- orthorhombic Ca₂SnO₄(111)/rhombohedral CuAlO₂(01-12) junction: r2SCAN+rVV10 with HSE06 band edges valence offset (film less substrate) -1.60 eV, conduction offset (film less substrate) -0.618 eV
- orthorhombic BaSi₂O₅(100)/orthorhombic GeSe(100) junction: r2SCAN+rVV10 with HSE06 band edges valence offset (film less substrate) -1.96 eV, conduction offset (film less substrate) 3.39 eV
- tetragonal Ga₂AsP(100) [zincblende (110)]/tetragonal CuAlSe₂(110) junction: hybrid DFT (HSE06) (remark: not checked against measurements) valence offset (film less substrate) 0.38 eV, conduction offset (film less substrate) -0.16 eV
- cubic InP(110)/rhombohedral IrF₃(10-14) junction: r2SCAN+rVV10 with HSE06 band edges valence offset (film less substrate) 0.46 eV, conduction offset (film less substrate) -1.39 eV